* Al1 Fe8 Ta2 Ti1 (space group P3m1, #156): r²SCAN conventional cell volume (Z = 1) 157.9 Å³